Calculations on NiMnGe4 (P4/mmm, No. 123) with PBEsol+DMFT yield a largest lasting moment of a d shell in the paramagnet of 2.241 μB and a largest instantaneous moment of a d shell of 2.795 μB.
With r2SCAN, we obtain for Lu2Cu2In (P4/mbm) a resistivity at 300 K (a) of 40 μΩ cm and a resistivity at 300 K (c) of 19 μΩ cm.